Computed values

| Compound | Space group | Theory | Remark | Result | measured |
|---|---|---|---|---|---|
| PdIn4Sb | C2/m | DFT (PBEsol) | - | mass density 8.000 g cm⁻³; average nearest-neighbor distance 2.844 Å; a-axis length 6.181 Å; lattice constant b 11.35 Å; unit-cell parameter c 4.538 Å; lattice parameter β (conventional cell) 116.3 deg | - |
| wurtzite magnesium sulfide | P63mc | r²SCAN+rVV10 | - | mass density 2.08 g cm⁻³; atomization energy per atom 4.10 eV atom⁻¹ | MgS (Fm-3m): density 2.68 g/cm³ (pycnometry), cohesive energy 739 kJ/mol (heats of formation) |
| amorphous aluminum magnesium silicon oxide (Mg/(Al+Mg+Si) = 0.33, Si/(Al+Mg+Si) = 0.07) | - | r²SCAN+rVV10 | a learned potential made the glass | ρ 3.045 g cm⁻³; Young's modulus (Y) 135.392 GPa; average cation coordination number 4.551; mean bond length 1.867 Å; energy of formation from the elements -3.125 eV atom⁻¹ | - |
| orthorhombic Sc3Mg6ReAu8Sn9 | Imm2 | r2SCAN meta-GGA | - | mass density 8.54 g cm⁻³; energy relative to competing phases 85 meV/atom; atomization energy per atom 3.68 eV atom⁻¹; N(E_F) 0.45 per eV per atom | - |